tetragonal HfVS4 (P-4m2, tetragonal) was studied in DFT-PBEsol, where its unit-cell volume equals 107.4 Å³ and its number of atoms in the cell equals 6.
Within DFT (r2SCAN), GdRhTe (Pnma) is found to have a cell volume V (12 atoms) of 262.7 Å³.
Within PET-OMAD-S (machine-learned potential), Zn3S2Se (I-4m2) is found to have a unit cell volume (12 atoms) of 242.7 Å³ and a volume per atom of 20.23 Å³.
B20 manganese monosilicide was studied in DFT-PBEsol, where its cell volume (Z = 4) equals 89.36 Å³.
Within rigid-ion Morse (force field), α-cristobalite silica (P41212, tetragonal) is found to have a cell volume of 159.4 Å³ and a number of formula units Z of 4.
β-beryllium oxide was studied in PET-MAD-S 1.6 (machine-learned potential), where its volume of the unit cell equals 56.75 Å³ and its number of formula units Z equals 4.
Within SG4, Ga3BP4 (Amm2) is found to have a volume of the unit cell (16 atoms) of 282.1 Å³.
orthorhombic Ti3Zn2Cd (Cmmm, orthorhombic) was studied in hybrid DFT (HSE06), where its volume of the conventional unit cell (Z = 2) equals 200.1 Å³.